Computed values

Compound & Symmetry & Case & Method & Surface ionization energy [eV] \\
\hline
Ag$_{2}$CdSnSe$_{3}$S & Cm, #8 & (11$\bar{2}$) face, Ag termination above S, from the bulk band edges & hybrid DFT (HSE06) & 5.98 \\